Simulation summary

Hf2ZrTi3Sn3 (Amm2, #38); r2SCAN meta-GGA; formation enthalpy: -0.43 eV per atom
Ru2ZnSi (Cmcm, #63); r2SCAN meta-GGA; CIE 1976 lightness: 68; colour parameter a*: -4; CIE b*: -8; metric chroma C*_ab: 9
CuZrF6·4H2O (P21/c, #14); r²SCAN+rVV10; mean Cu on-site force constant: 238 N/m; mean Zr on-site force constant: 480 N/m; mean O on-site force constant: 595 N/m; mean H on-site force constant: 268 N/m; mean F on-site force constant: 111 N/m
Cu2MnGeTe2S2 (C2, #5); r2SCAN meta-GGA; maximum local spin magnetic moment μ_spin within a sphere: 4.17 Bohr magnetons
Rb2TiSeS2 (P-1); r²SCAN+rVV10; hole effective mass at 17° from [11−1]: 2.7 m0; hole effective mass at 18° from [1−1−1]: 6.3 m0; hole effective mass at 11° from [101]: 19 m0
α-Mg3Sb2, Te_Sb; r²SCAN+rVV10 with HSE06 band edges; (1+/0) defect level above the top of the valence band: 0.62 eV; (1+/0) defect level below the bottom of the conduction band: 0.00 eV
(210) B1 PbTe surface, outermost layer a half-occupied layer of PbTe, subsurface PbTe; r²SCAN+rVV10; mean in-plane tensile surface stress: 0.3 N/m
Sc4SiS2 (Cmcm, #63); r2SCAN meta-GGA; bulk modulus K: 95 GPa